CoReO4 [Cmmm] by r²SCAN+U+rVV10 => magnetic energy difference ΔE = E_other − E_FM (lowest-energy other order) -39.7 meV per magnetic atom
TlAlCrF7 [Cmcm] by r²SCAN+rVV10 => magnetic energy difference ΔE = E_other − E_FM (lowest-energy other order) -27 meV per magnetic atom
Ag3F8 [P-1, No. 2] by r2SCAN meta-GGA (remark: the magnetic order is undecided) => magnetic energy difference ΔE = E_other − E_FM (lowest-energy other order) 0.0 meV per magnetic atom
CrI6Mn2 [Pnnm, No. 58] by r²SCAN+U+rVV10 => magnetic energy difference ΔE = E_other − E_FM (lowest-energy other order) -13 meV per magnetic atom
RuNbO4 [Pc] by r2SCAN meta-GGA => magnetic energy difference ΔE = E_other − E_FM (lowest-energy other order) -14 meV per magnetic atom
Mo3O6Y [R3, No. 146] by r²SCAN+U => magnetic energy difference ΔE = E_other − E_FM (lowest-energy other order) -98 meV per magnetic atom
UIrPtAlSi [P4/nmm] by r2SCAN meta-GGA => magnetic energy difference ΔE = E_other − E_FM (lowest-energy other order) -36 meV per magnetic atom
Sr2FeAlO5 [Ima2] by r²SCAN+U => magnetic energy difference ΔE = E_other − E_FM (lowest-energy other order) -140.1 meV per magnetic atom
LiCu2AuF8 [P-1] by r2SCAN meta-GGA => magnetic energy difference ΔE = E_other − E_FM (lowest-energy other order) -43 meV per magnetic atom
MnNb2S4 [Pc, No. 7] by r²SCAN+rVV10 => magnetic energy difference ΔE = E_other − E_FM (lowest-energy other order) -35.2 meV per magnetic atom
NbOTe [P4/nmm, No. 129] by r²SCAN+rVV10 => magnetic energy difference ΔE = E_other − E_FM (lowest-energy other order) -8.1 meV per magnetic atom
GaZr3 [I-4, No. 82] by r2SCAN meta-GGA (remark: the magnetic order is undecided) => magnetic energy difference ΔE = E_other − E_FM (lowest-energy other order) 2 meV per magnetic atom
CrCuF6 [R-3, No. 148] by r²SCAN+U => magnetic energy difference ΔE = E_other − E_FM (lowest-energy other order) -136 meV per magnetic atom
F5Li2U [Cmmm, No. 65] by r²SCAN+U => magnetic energy difference ΔE = E_other − E_FM (lowest-energy other order) -8.7 meV per magnetic atom
Cs3Mn4Fe2Sb6 [C2/m] by r2SCAN meta-GGA => magnetic energy difference ΔE = E_other − E_FM (lowest-energy other order) -219 meV per magnetic atom
F4KNi [Cmcm, No. 63] by r²SCAN+U => magnetic energy difference ΔE = E_other − E_FM (lowest-energy other order) -43 meV per magnetic atom
AgCo3CrSe5 [R3m, No. 160] by r2SCAN meta-GGA => magnetic energy difference ΔE = E_other − E_FM (lowest-energy other order) -106 meV per magnetic atom
spinel cobalt orthotitanate [Fd-3m, No. 227] by r²SCAN+U => magnetic energy difference ΔE = E_other − E_FM (lowest-energy other order) 5 meV per magnetic atom
La5Ni2Sn [I4/mcm] by r2SCAN meta-GGA (remark: the magnetic order is undecided) => magnetic energy difference ΔE = E_other − E_FM (lowest-energy other order) 3 meV per magnetic atom
CoMnS2 [P6_3mc, No. 186] by r2SCAN meta-GGA => magnetic energy difference ΔE = E_other − E_FM (lowest-energy other order) -209.1 meV per magnetic atom
CrH8Th [Amm2, No. 38] by r2SCAN meta-GGA => magnetic energy difference ΔE = E_other − E_FM (lowest-energy other order) 17 meV per magnetic atom